Simulation summary

Rh-Ni-Cu compound RhNiCu (space group Imm2) by GGA-PBE -> conventional cell volume (Z = 2) 74.90 Å³, volume per atom 12.48 Å³
AlSi23C23N (space group Pm) by r²SCAN -> conventional cell volume 495.8 Å³, number of atoms in the cell 48, volume per atom 10.33 Å³
InLiO (indium lithium oxide) (space group P4/mmm) by r²SCAN -> conventional cell volume (Z = 1) 39.79 Å³
Y-Ti-Zr compound YTiZr2 (space group P3m1) by GGA-PBE -> conventional cell volume 284.7 Å³, number of formula units Z 3